compound	space group	method	B_0 [GPa]
Y4Ga2O	I4/mmm, #139	DFT (r2SCAN)	77